- Mg2CdZnS4 (#111): PET-OMat-S+D3(BJ) (machine-learned potential) transverse speed of sound in a polycrystal 2.475 km/s, elastic Debye temperature 294.8 K